| formula | symmetry | method | Re(ε) at 633 nm | imaginary part of the dielectric function at 633 nm |
|---|---|---|---|---|
| Rh2AgZn3 intermetallic | P4/mmm | DFT-r2SCAN | -4.3 | 20 |